Simulation summary

Calculations on BeGeAs2 (I-42d) with DFT-r2SCAN yield a principal component of the electric field gradient at the beryllium site of -0.025 ×10²¹ V/m², a Be quadrupolar asymmetry parameter ηQ of 0.00, an unsigned quadrupole coupling constant (QCC) of Be of 0.032 MHz, a highest zero-field quadrupole resonance frequency of the Be nuclei of 0.016 MHz, a principal component of the electric field gradient at the germanium site of 0.32 ×10²¹ V/m² and a Ge quadrupolar asymmetry parameter ηQ of 0.00.

With r²SCAN+rVV10, we obtain for CsPdSe (C2/m) a principal component of the electric field gradient at the cesium site of -4.51 ×10²¹ V/m², a Cs quadrupolar asymmetry parameter ηQ of 0.40, an unsigned quadrupole coupling constant (QCC) of Cs of 0.374 MHz, a highest zero-field quadrupole resonance frequency of the Cs nuclei of 0.079 MHz, a principal component of the electric field gradient at the selenium site of -26.6 ×10²¹ V/m² and a Se quadrupolar asymmetry parameter ηQ of 0.11.